Simulation summary

According to DFT-r2SCAN, Ga2Ni4La3 [C2/m] has a root mean square displacement (RMSD) of La along the crystallographic a axis at 298 K of 0.111 Å, a b-axis RMS displacement of La at 298 K of 0.111 Å, a √⟨u_c²⟩ of La at 298 K of 0.110 Å, a root mean square displacement (RMSD) of Ni along the crystallographic a axis at 298 K of 0.126 Å, a b-axis RMS displacement of Ni at 298 K of 0.097 Å and a √⟨u_c²⟩ of Ni at 298 K of 0.112 Å. According to DFT-r2SCAN, Cu2LuO4 [I41/a] has a √⟨u_c²⟩ of Lu at 298 K of 0.059 Å, a r.m.s. amplitude of thermal vibration of Lu transverse to the c-axis at T = 298 K of 0.064 Å, a √⟨u_c²⟩ of Cu at 298 K of 0.057 Å, a r.m.s. amplitude of thermal vibration of Cu transverse to the c-axis at T = 298 K of 0.067 Å, a √⟨u_c²⟩ of O at 298 K of 0.065 Å and a r.m.s. amplitude of thermal vibration of O transverse to the c-axis at T = 298 K of 0.076 Å. At the r²SCAN+U level, Sr5Cr3O12F [P21] shows a root mean square displacement (RMSD) of O along the crystallographic a axis at 298 K of 0.128 Å, a b-axis RMS displacement of O at 298 K of 0.117 Å, a √⟨u_c²⟩ of O at 298 K of 0.129 Å, a root mean square displacement (RMSD) of F along the crystallographic a axis at 298 K of 0.109 Å, a b-axis RMS displacement of F at 298 K of 0.222 Å and a √⟨u_c²⟩ of F at 298 K of 0.109 Å. According to r²SCAN+U, MnZnMg6O8 [P4/mmm] has a √⟨u_c²⟩ of Mg at 298 K of 0.066 Å, a r.m.s. amplitude of thermal vibration of Mg transverse to the c-axis at T = 298 K of 0.067 Å, a √⟨u_c²⟩ of Zn at 298 K of 0.062 Å, a r.m.s. amplitude of thermal vibration of Zn transverse to the c-axis at T = 298 K of 0.069 Å, a √⟨u_c²⟩ of Mn at 298 K of 0.065 Å and a r.m.s. amplitude of thermal vibration of Mn transverse to the c-axis at T = 298 K of 0.061 Å. At the DFT-r2SCAN level, GaV3C [Cmcm] shows a root mean square displacement (RMSD) of C along the crystallographic a axis at 298 K of 0.061 Å, a b-axis RMS displacement of C at 298 K of 0.068 Å and a √⟨u_c²⟩ of C at 298 K of 0.065 Å. According to DFT-r2SCAN, terbium indate [P63cm] has a √⟨u_c²⟩ of Tb at 298 K of 0.067 Å, a r.m.s. amplitude of thermal vibration of Tb transverse to the c-axis at T = 298 K of 0.062 Å, a √⟨u_c²⟩ of In at 298 K of 0.059 Å, a r.m.s. amplitude of thermal vibration of In transverse to the c-axis at T = 298 K of 0.068 Å, a √⟨u_c²⟩ of O at 298 K of 0.075 Å and a r.m.s. amplitude of thermal vibration of O transverse to the c-axis at T = 298 K of 0.077 Å. According to DFT-r2SCAN, α-cesium orthomolybdate [Pnma] has a root mean square displacement (RMSD) of O along the crystallographic a axis at 298 K of 0.200 Å, a b-axis RMS displacement of O at 298 K of 0.224 Å and a √⟨u_c²⟩ of O at 298 K of 0.213 Å. At the r²SCAN+U level, Mn2CoSr4O9 [P1] shows a root mean square displacement (RMSD) of Mn along the crystallographic a axis at 298 K of 0.055 Å, a b-axis RMS displacement of Mn at 298 K of 0.063 Å, a √⟨u_c²⟩ of Mn at 298 K of 0.063 Å, a root mean square displacement (RMSD) of O along the crystallographic a axis at 298 K of 0.083 Å, a b-axis RMS displacement of O at 298 K of 0.091 Å and a √⟨u_c²⟩ of O at 298 K of 0.092 Å. According to DFT-r2SCAN, Ir4Si5 [P21/m] has a root mean square displacement (RMSD) of Ir along the crystallographic a axis at 298 K of 0.056 Å, a b-axis RMS displacement of Ir at 298 K of 0.066 Å, a √⟨u_c²⟩ of Ir at 298 K of 0.054 Å, a root mean square displacement (RMSD) of Si along the crystallographic a axis at 298 K of 0.066 Å, a b-axis RMS displacement of Si at 298 K of 0.064 Å and a √⟨u_c²⟩ of Si at 298 K of 0.063 Å. At the DFT-r2SCAN level, In2BaO4 [Pnma] shows a root mean square displacement (RMSD) of Ba along the crystallographic a axis at 298 K of 0.073 Å, a b-axis RMS displacement of Ba at 298 K of 0.070 Å, a √⟨u_c²⟩ of Ba at 298 K of 0.083 Å, a root mean square displacement (RMSD) of In along the crystallographic a axis at 298 K of 0.069 Å, a b-axis RMS displacement of In at 298 K of 0.063 Å and a √⟨u_c²⟩ of In at 298 K of 0.066 Å. According to DFT-r2SCAN, ScAgBa2O4 [P4/mmm] has a √⟨u_c²⟩ of O at 298 K of 0.098 Å and a r.m.s. amplitude of thermal vibration of O transverse to the c-axis at T = 298 K of 0.112 Å. According to r²SCAN+rVV10, Ag3VSe2S2 [Cmm2] has a root mean square displacement (RMSD) of Ag along the crystallographic a axis at 298 K of 0.197 Å, a b-axis RMS displacement of Ag at 298 K of 0.194 Å, a √⟨u_c²⟩ of Ag at 298 K of 0.197 Å, a root mean square displacement (RMSD) of V along the crystallographic a axis at 298 K of 0.121 Å, a b-axis RMS displacement of V at 298 K of 0.118 Å and a √⟨u_c²⟩ of V at 298 K of 0.122 Å.